Simulation summary

At the r2SCAN shifted to the HSE06 gap level, Li₂CaNbF₈ (I4̄) shows a long-wavelength refractive index of 1.53, an electronic part of the relative permittivity (εel) of 2.33, an index of refraction at 589 nm of 1.54, an optical anisotropy Δn in the long-wavelength limit of 0.020, a birefringence at a wavelength of 589 nm of 0.022 and a νd of 75.

According to r2SCAN meta-GGA, MgAg₂GeSe₄ (I4̄2m) has a wavenumber of the lowest-lying optical phonon at the Brillouin zone centre (negative if imaginary) of 35.99 cm-1.

At the r2SCAN+rVV10 with HSE06 band edges level, interstitial Ti (Tiᵢ) in RbTi₂Br₉ (P2/c) (remark: further charges may be stable) shows a (3+/2+) CTL above the VBM of 0.93 eV, a (3+/2+) CTL below the CBM of 1.77 eV, a (2+/1+) CTL above the VBM of 1.47 eV, a (2+/1+) CTL below the CBM of 1.22 eV, a (1+/0) CTL above the VBM of 1.88 eV and a (1+/0) CTL below the CBM of 0.82 eV.

According to r2SCAN meta-GGA, Fe3Co (Imma) has a magnetisation μ0M of 2.49 T and a spin polarization at the Fermi level of -21 %. In the lab, Fe3Co (phase not stated) shows a saturation magnetisation of 2.504 T (298 K).

At the DFT (PBEsol) level, V₅Se₄ (I4/m) shows a bulk modulus of 128 GPa.

According to r2SCAN+SOC, VFe₂Ni₅ (Fmm2) has a V orbital moment for magnetization along the a axis of -0.018 μ_B and an orbital magnetic moment of vanadium with spins along the b axis of -0.016 μ_B.

According to r2SCAN meta-GGA, CaZn₂AlSi (Imm2) has a L* of 76, an a* of 1, a b* (CIELAB color) of -10 and a colour coordinate C* (CIELAB) of 10.

At the r2SCAN meta-GGA level, CaPdF5 (Immm) shows an E above hull of 56 meV per atom, a cohesive energy of the solid of 4.12 eV atom⁻¹ and a mass per unit volume of 3.68 g/cm³.

At the r2SCAN+rVV10 level, Sr₂Au₉Zn₃(010) (C222) shows a surface energy σ of 0.96 J/m2.

At the r2SCAN meta-GGA level, RbAlSiO4 (Pna21) shows a magnitude of CQ(Al) of 0.933 MHz, a highest Al NQR frequency of 0.248 MHz, a silicon electric field gradient (Vzz) of -0.27 ×10²¹ V/m² and an EFG asymmetry parameter η at the Si site of 0.53.

According to HSE06 hybrid DFT, C₄H₄AgN₃O₂ (Pca2₁) has a computed band-gap energy of 5.20 eV.

At the r2SCAN+rVV10 level, non-crystalline Al₀.₈₁Si₀.₁₉O₁.₅₉₅ (remark: a learned potential made the glass) shows an ε∞ of 2.70 and an εs of 8.06.

According to PBEsol, with the gap widened to HSE06's, chalcopyrite-type ZnGeP₂ has an electronic part of the relative permittivity after widening the bandgap to that of HSE06 of 10.4 and a static dielectric constant with the band gap corrected to the HSE06 value of 12.0.

At the r2SCAN meta-GGA level, LaNi₄Zn₈ (I4/mmm) shows a V/N of 14.2 Å3/atom.

According to r2SCAN meta-GGA, Sm(HCO₂)₃ (R3m) has a frequency of the most intense IR-active phonon of 1599 cm-1, an integrated molar absorption coefficient of the strongest IR band of 4015 km/mol, a combined IR intensity of all vibrational modes of 7196 km/mol and a maximum polar-mode LO frequency ωLO of 3052 cm-1.

According to r2SCAN meta-GGA, Y₃Pd₂Ga₉ (Immm) has an interband imaginary permittivity ε″ at 3 eV of 17 and an interband imaginary permittivity ε″ at 5 eV of 8.5.